Calculated properties

HSE06 gives Na2CdTeS in Ima2, No. 46 a calculated VBM–CBM gap of 2.41 eV. HSE06 predicts that cesium copper iron fluoride (Cs2Cu3FeF12) in C2/m, No. 12 has a calculated VBM–CBM gap of 0.00 eV. r2SCAN predicts that the Li-Ga compound Li2Ga7 in Cm, No. 8 has a calculated VBM–CBM gap of 0.20 eV. HSE06 predicts that silver niobium selenide (AgNb2Se4) in Cmcm, No. 63 has a calculated VBM–CBM gap of 0.33 eV.